First-principles data

Formula & Symmetry & Functional & Remark & Surface IP (G0W0) [eV] & Surface one-shot GW electron affinity at the most stable facet [eV] \\
\hline
SiP$_{2}$O$_{7}$ (10$\bar{1}$0) & P6$_{3}$/m & band alignment in G0W0 (on r²SCAN's bands) & about 1.0 eV less on a face of like energy & 14.02 & 3.87 \\